Simulation summary

With r2SCAN+rVV10, we obtain for Na3SmBr6 in R-3 an elastic constant C15 of -0.4 GPa. Calculations on Mn4(P4O13)(PO4)(P2O7) in P-1 with r2SCAN+U yield an elastic constant C11 of 120 GPa, an elastic constant C12 of 57.4 GPa, an elastic constant C13 of 41.1 GPa, an elastic constant C22 of 110 GPa, an elastic constant C23 of 42.2 GPa and an elastic constant C33 of 163 GPa.